Simulation summary

We ran vdW-DF-cx on Cl2O2Pb2Sr in C2/m and found that its wavenumber of the lowest-lying optical phonon at the Brillouin zone centre (negative if imaginary) is 51.76 cm-1.
When Si5Sn3 in R3m (at 4 GPa) is calculated with r²SCAN, the wavenumber of the lowest-lying optical phonon at the Brillouin zone centre (negative if imaginary) is 48.30 cm-1.
We ran SevenNet-0 (machine-learned potential) on Cu2InGaSe3S in P1 and found that its wavenumber of the lowest-lying optical phonon at the Brillouin zone centre (negative if imaginary) is 52.26 cm-1.
When BrCaNSr in P-3m1 is calculated with SG4, the wavenumber of the lowest-lying optical phonon at the Brillouin zone centre (negative if imaginary) is 51.61 cm-1, the relative permittivity εr (electronic contribution, averaged over directions) is 5.178, the direction-averaged n(0) is 2.276 and the linear birefringence (e-ray index minus o-ray index) is -0.038.
We ran PET-OMat-S (machine-learned potential) on NOs2 in P63/mmc and found that its wavenumber of the lowest-lying optical phonon at the Brillouin zone centre (negative if imaginary) is -34.87 cm-1.
When Al2In3P2Sb3 in R3m ((0001) plane strained biaxially by +1.5%) is calculated with GAM, the wavenumber of the lowest-lying optical phonon at the Brillouin zone centre (negative if imaginary) is 31.21 cm-1.
We ran GGA-PBEsol on delafossite silver aluminium oxide in R-3m and found that its wavenumber of the lowest-lying optical phonon at the Brillouin zone centre (negative if imaginary) is 99.67 cm-1, its relative permittivity εr (electronic contribution, averaged over directions) is 6.020, its direction-averaged n(0) is 2.454 and its linear birefringence (e-ray index minus o-ray index) is -0.170.
We ran r²SCAN on Al3AsIn2P4 in R3m and found that its wavenumber of the lowest-lying optical phonon at the Brillouin zone centre (negative if imaginary) is 42.81 cm-1.